First-principles data

r2SCAN gives RbOsO3 (P63/mmc, hexagonal) a mass per unit volume of 7.74 g/cm^3 and a cohesive energy of 4.91 eV atom⁻¹.
r2SCAN+D4 predicts that metaboric acid (HBO2) (Cc, monoclinic) has a mass per unit volume of 2.63 g/cm^3 and an energy above the convex hull of competing phases of 39 meV per atom. Experimentally, HBO2 (cubic, P-43n) has a density of 2.486 g/cm³ (298 K).
r2SCAN gives CsCl-type LuPd (Pm-3m, cubic) a mass per unit volume of 11.72 g/cm^3, an energy above the convex hull of competing phases of 7 meV per atom, a cohesive energy of 5.16 eV atom⁻¹ and a total density of states (TDOS) at EF of 0.52 per eV per atom.
r2SCAN predicts that lithium aluminum nitride (Li3AlN2) (Pn-3m, cubic) has a mass per unit volume of 2.51 g/cm^3 and a cohesive energy of 3.76 eV atom⁻¹. Measurements on Li3AlN2 (antifluorite type, Ia-3) find a density of 2.33 g/cm³.
r2SCAN+rVV10 predicts that Rb2Cr3S4 (Cm, monoclinic) has a mass per unit volume of 3.43 g/cm^3, an energy above the convex hull of competing phases of 26 meV per atom and a cohesive energy of 3.88 eV atom⁻¹.
PBE predicts that NaHf2VF11 (C2/m, monoclinic) has a mass per unit volume of 4.77 g/cm^3, an energy above the convex hull of competing phases of -9 meV per atom and a cohesive energy of 5.54 eV atom⁻¹.
PBEsol gives ThCo2Be2 (I4/mmm) a mass per unit volume of 9.25 g/cm^3 and a total density of states (TDOS) at EF of 0.46 per eV per atom.
r2SCAN+rVV10 gives PaHfTc2 (Fm-3m, cubic) a mass per unit volume of 13.58 g/cm^3, a cohesive energy of 7.09 eV atom⁻¹ and a total density of states (TDOS) at EF of 0.63 per eV per atom.
r2SCAN predicts that MoNiSi (Cmcm, orthorhombic) has a mass per unit volume of 8.33 g/cm^3, an energy above the convex hull of competing phases of -59 meV per atom, a cohesive energy of 5.50 eV atom⁻¹ and a total density of states (TDOS) at EF of 0.49 per eV per atom.
r2SCAN+rVV10 gives KSbSe2 (C2/c, monoclinic) a mass per unit volume of 4.12 g/cm^3, an energy above the convex hull of competing phases of -15 meV per atom and a cohesive energy of 3.09 eV atom⁻¹.
r2SCAN gives Gd2Co3As (R-3m) a mass per unit volume of 9.00 g/cm^3, an energy above the convex hull of competing phases of 280 meV per atom, a cohesive energy of 4.54 eV atom⁻¹ and a total density of states (TDOS) at EF of 0.26 per eV per atom.
LDA gives CaSiBr (P-3m1, trigonal) a mass per unit volume of 3.37 g/cm^3 and a total density of states (TDOS) at EF of 0.23 per eV per atom.
r2SCAN gives alpha-PbO2-type germanium dioxide a mass per unit volume of 6.35 g/cm^3, an energy above the convex hull of competing phases of 36 meV per atom and a cohesive energy of 4.97 eV atom⁻¹. In experiments on GeO2 (phase not stated), the density is 4.228 g/cm³ (298 K) and the cohesive energy is 5.01 eV per atom (heats of formation).
r2SCAN predicts that GaHf5N6 (R-3m, rhombohedral) has a mass per unit volume of 11.69 g/cm^3, an energy above the convex hull of competing phases of 118 meV per atom, a cohesive energy of 6.90 eV atom⁻¹ and a total density of states (TDOS) at EF of 0.24 per eV per atom.
PBE predicts that YPb (Pm-3m, cubic) has a mass per unit volume of 8.48 g/cm^3, an energy above the convex hull of competing phases of 134 meV per atom, a cohesive energy of 3.97 eV atom⁻¹ and a total density of states (TDOS) at EF of 1.29 per eV per atom.
r2SCAN predicts that VRe3 (Pm-3n, cubic) has a mass per unit volume of 17.46 g/cm^3, an energy above the convex hull of competing phases of 190 meV per atom, a cohesive energy of 6.85 eV atom⁻¹ and a total density of states (TDOS) at EF of 0.99 per eV per atom.
r2SCAN+rVV10 predicts that BaSiAs2 (I-42d, tetragonal) has a mass per unit volume of 4.90 g/cm^3, an energy above the convex hull of competing phases of 23 meV per atom and a cohesive energy of 4.09 eV atom⁻¹.
r2SCAN gives defect chalcopyrite CdAl2Te4 a mass per unit volume of 4.86 g/cm^3, an energy above the convex hull of competing phases of -22 meV per atom and a cohesive energy of 3.06 eV atom⁻¹. In the lab, it shows a density of 5.1 g/cm³ (defect chalcopyrite (uncertain)).
r2SCAN+rVV10 gives sodium triborate (NaB3O5) (I-42d, tetragonal) a mass per unit volume of 1.90 g/cm^3, an energy above the convex hull of competing phases of 32 meV per atom and a cohesive energy of 6.36 eV atom⁻¹. Measurements on (Na2O)0.25(B2O3)0.75 (alloy, amorphous) find a density of 2.266 g/cm³ (annealed glass, batch composition, Archimedes in kerosene).
r2SCAN predicts that Na4Cu2S3 (C2/m, monoclinic) has a mass per unit volume of 2.54 g/cm^3, an energy above the convex hull of competing phases of 44 meV per atom and a cohesive energy of 3.25 eV atom⁻¹.
r2SCAN gives chromium ditelluride (CrTe2) (R-3m, rhombohedral) a mass per unit volume of 6.18 g/cm^3, an energy above the convex hull of competing phases of 36 meV per atom, a cohesive energy of 3.02 eV atom⁻¹ and a total density of states (TDOS) at EF of 0.46 per eV per atom.
r2SCAN+U gives NaFeGeO4 (Pc, monoclinic) a mass per unit volume of 3.39 g/cm^3.
r2SCAN+rVV10 predicts that TaSCl3 (P-1, triclinic) has a mass per unit volume of 4.19 g/cm^3, an energy above the convex hull of competing phases of 6 meV per atom and a cohesive energy of 4.55 eV atom⁻¹.
PBE predicts that MgPtB (P213) (no spin) has a mass per unit volume of 8.67 g/cm^3, a cohesive energy of 4.76 eV atom⁻¹ and a total density of states (TDOS) at EF of 0.50 per eV per atom.
vdW-DF-cx gives vacancy-ordered double perovskite potassium hexabromostannate (Fm-3m, cubic) a mass per unit volume of 3.82 g/cm^3 and an energy above the convex hull of competing phases of 12 meV per atom. As measured, K2SnBr6 (phase not stated) has a density of 3.783 g/cm³.
r2SCAN+rVV10 predicts that Pb2ZrO4 (I4/mmm, tetragonal) has a mass per unit volume of 8.52 g/cm^3 and a cohesive energy of 5.63 eV atom⁻¹.
r2SCAN predicts that MgMn2Ru (F-43m) has a mass per unit volume of 6.59 g/cm^3, a cohesive energy of 3.66 eV atom⁻¹ and a total density of states (TDOS) at EF of 0.35 per eV per atom.
r2SCAN predicts that NaLa (P-3m1) has a mass per unit volume of 3.59 g/cm^3 and a cohesive energy of 2.48 eV atom⁻¹.
r2SCAN gives ZrNbRu2 (Fm-3m, cubic) a mass per unit volume of 9.72 g/cm^3, a cohesive energy of 6.63 eV atom⁻¹ and a total density of states (TDOS) at EF of 0.78 per eV per atom.
r2SCAN+rVV10 gives Be2AlB6 (Immm) a mass per unit volume of 2.54 g/cm^3, a cohesive energy of 5.16 eV atom⁻¹ and a total density of states (TDOS) at EF of 0.019 per eV per atom.
optB86b-vdW predicts that InSbO4 (P21212) has a mass per unit volume of 6.79 g/cm^3 and an energy above the convex hull of competing phases of 29 meV per atom. Measurements on InSbO4 (tetragonal, P42/mnm) find a density of 6.89 g/cm³ (calculated from lattice parameters).
r2SCAN gives NaVN2 (P4/nmm, tetragonal) a mass per unit volume of 3.35 g/cm^3 and a cohesive energy of 4.74 eV atom⁻¹.